First-principles data

formula, space group, theory, result
Al4Y10Ge11, "C2/m, No. 12", r²SCAN, E_hull 10 meV atom⁻¹; cohesive energy Ec 4.75 eV/atom; total density of states (TDOS) at EF 0.44 per eV per atom; bare electronic specific heat coefficient γ 26.0 mJ/(mol K²); ρ_calc 5.57 g/cc
ZnCu3Y2Ge4, "P-4m2, No. 115", r²SCAN, E_hull 35 meV atom⁻¹; cohesive energy Ec 4.19 eV/atom; total density of states (TDOS) at EF 0.22 per eV per atom; bare electronic specific heat coefficient γ 5.3 mJ/(mol K²); ρ_calc 7.04 g/cc
Nb8In, I4/mmm, r²SCAN, E_hull 27 meV atom⁻¹; cohesive energy Ec 5.99 eV/atom; total density of states (TDOS) at EF 0.98 per eV per atom; bare electronic specific heat coefficient γ 20.88 mJ/(mol K²); ρ_calc 8.58 g/cc
SnInAg5, "P4/mmm, No. 123", r²SCAN, E_hull 97 meV atom⁻¹; cohesive energy Ec 2.80 eV/atom; total density of states (TDOS) at EF 0.34 per eV per atom; bare electronic specific heat coefficient γ 5.53 mJ/(mol K²); ρ_calc 9.06 g/cc; ΔEf with SOC 0.063 eV/atom
CuPt7Pd2Sb2, "Cmmm, No. 65", r²SCAN, E_hull 76 meV atom⁻¹; cohesive energy Ec 4.93 eV/atom; total density of states (TDOS) at EF 0.65 per eV per atom; bare electronic specific heat coefficient γ 18.4 mJ/(mol K²); ρ_calc 16.07 g/cc; ΔEf with SOC -0.165 eV/atom
WPd12Sn3, P4/mmm, r²SCAN, E_hull 43 meV atom⁻¹; cohesive energy Ec 4.54 eV/atom; total density of states (TDOS) at EF 0.33 per eV per atom; bare electronic specific heat coefficient γ 12.5 mJ/(mol K²); ρ_calc 11.98 g/cc; ΔEf with SOC -0.349 eV/atom
InRh2Y2, "C2/c, No. 15", r²SCAN, E_hull 19 meV atom⁻¹; cohesive energy Ec 5.14 eV/atom; total density of states (TDOS) at EF 0.60 per eV per atom; bare electronic specific heat coefficient γ 7.10 mJ/(mol K²); ρ_calc 7.73 g/cc
Pd3FeSb8, "R-3, No. 148", r²SCAN, E_hull 47 meV atom⁻¹; cohesive energy Ec 3.32 eV/atom; total density of states (TDOS) at EF 0.28 per eV per atom; bare electronic specific heat coefficient γ 7.9 mJ/(mol K²); ρ_calc 8.15 g/cc; ΔEf with SOC -0.210 eV/atom
In2Au6Ag, "P4_2/mnm, No. 136", r²SCAN, E_hull 20 meV atom⁻¹; cohesive energy Ec 3.26 eV/atom; total density of states (TDOS) at EF 0.24 per eV per atom; bare electronic specific heat coefficient γ 5.13 mJ/(mol K²); ρ_calc 15.38 g/cc; ΔEf with SOC -0.131 eV/atom
Bi3Zr, "Cmcm, No. 63", r2SCAN+rVV10, E_hull 53 meV atom⁻¹; cohesive energy Ec 3.64 eV/atom; total density of states (TDOS) at EF 0.44 per eV per atom; bare electronic specific heat coefficient γ 4.20 mJ/(mol K²); ρ_calc 10.73 g/cc; ΔEf with SOC -0.210 eV/atom
Al2RhNiLa, "P4/nmm, No. 129", r²SCAN, E_hull 48 meV atom⁻¹; cohesive energy Ec 4.98 eV/atom; total density of states (TDOS) at EF 0.54 per eV per atom; bare electronic specific heat coefficient γ 6.40 mJ/(mol K²); ρ_calc 6.48 g/cc
AlInMg, "C2/m, No. 12", r²SCAN, E_hull 79 meV atom⁻¹; cohesive energy Ec 2.58 eV/atom; total density of states (TDOS) at EF 0.41 per eV per atom; bare electronic specific heat coefficient γ 2.91 mJ/(mol K²); ρ_calc 4.33 g/cc
PtNiSe4, "P2/m, No. 10", r2SCAN+rVV10, E_hull 19 meV atom⁻¹; cohesive energy Ec 4.02 eV/atom; total density of states (TDOS) at EF 0.32 per eV per atom; bare electronic specific heat coefficient γ 4.50 mJ/(mol K²); ρ_calc 8.10 g/cc; ΔEf with SOC -0.371 eV/atom
IrGd3, "Pnma, No. 62", r²SCAN, E_hull 5 meV atom⁻¹; cohesive energy Ec 5.33 eV/atom; total density of states (TDOS) at EF 0.75 per eV per atom; bare electronic specific heat coefficient γ 7.12 mJ/(mol K²); ρ_calc 9.84 g/cc; ΔEf with SOC -0.528 eV/atom
Ti3CrRh2, Cmmm, r²SCAN, E_hull 9 meV atom⁻¹; cohesive energy Ec 5.33 eV/atom; total density of states (TDOS) at EF 0.36 per eV per atom; bare electronic specific heat coefficient γ 5.10 mJ/(mol K²); ρ_calc 7.79 g/cc
La4Ag2ZnAl, R-3m, r²SCAN, E_hull 39 meV atom⁻¹; cohesive energy Ec 3.61 eV/atom; total density of states (TDOS) at EF 0.93 per eV per atom; bare electronic specific heat coefficient γ 17.60 mJ/(mol K²); ρ_calc 6.48 g/cc